First-principles data

Within r2SCAN+U, Y2CuFeO6(010) (P21/c) (2 O termination above Y, from the bulk band edges) is found to have a surface ionization energy of 6.0 eV.

CaCN2(10-14) (R-3m) (N termination above CaC, from the bulk band edges) was studied in HSE06, where its surface ionization energy equals 6.2 eV.

The (001) surface of Ba4Cu2O7 (P21/c) (ending in O over Ba, O and Cu, from the bulk band edges) was studied in HSE06, where its surface ionization energy equals 4.9 eV.

In7Se10(11-20) (R32) (2 Se termination above 2 In, from the bulk band edges) was studied in r2SCAN+rVV10, where its surface ionization energy equals 6.3 eV.

A sheet of InGaSe2 (two layers, parallel, Se over Ga) was studied in HSE06+D3(BJ) (remark: doubtful), where its ionization energy equals 5.8 eV.

Within r²SCAN, Sm6OsO12(0001) (R-3) (remark: 4f levels left out) is found to have a surface ionization energy of 4.8 eV.

Within r2SCAN+rVV10, CrOF(001) (Pmmn) is found to have a surface ionization energy of 7.0 eV.

Rb2MnTe2(110) (Ibam) (Rb termination above Te, from the bulk band edges) was studied in r2SCAN+rVV10, where its surface ionization energy equals 3.1 eV.

Ag2HgGeS2Te2(110) (Fmm2) (6.0 Å thick) was studied in HSE06, where its surface ionization energy equals 6.0 eV.

Within HSE06, Sr3ZnCoO6(001) (C2/c) (O termination above Co, from the bulk band edges) is found to have a surface ionization energy of 7.0 eV.

Within HSE06, ordered Cd0.75Zn0.25O(110) (Pmn21) (Cd termination above O and Cd, from the bulk band edges) is found to have a surface ionization energy of 6.3 eV.

Within r²SCAN, HfTa2O6(100) (P42/mnm) is found to have a surface ionization energy of 4.6 eV.

A (001) slab of CoFeO(PO4) (Pnma) (2 O termination above Fe, from the bulk band edges) was studied in r2SCAN+U, where its surface ionization energy equals 6.7 eV.

Ba2YInSe5(100) (Cmc21) (Ba2YInSe5 termination above Ba2YInSe5, from the bulk band edges) was studied in HSE06, where its surface ionization energy equals 5.4 eV.

Within HSE06, the (512) surface of Ba6Te2Se3S (C2/m) (ending in Ba2TeSe (out of Ba6Te2Se3S) over Ba4TeSe2S (out of Ba6Te2Se3S) and Ba6Te2Se3S, from the bulk band edges) is found to have a surface ionization energy of 4.9 eV.

Within optPBE-vdW, SrTlO2Br(001) (P21/m) (16.4 Å thick) is found to have a surface ionization energy of 5.4 eV.